DFT results

Formula  Space group  Theory  Energy above hull [meV/atom]  Cohesive energy [eV/atom]  States at Fermi level [per eV per atom]  Unenhanced Sommerfeld coefficient [mJ/(mol K²)]  Density [g/cm³]  Formation energy with spin-orbit coupling [eV/atom]
SnBiP2  R-3m  r²SCAN  111  3.00  0.41  3.84  7.05  0.130
Ti3Sb2  Pnma  r²SCAN  28  4.37  0.53  6.20  6.40  -0.536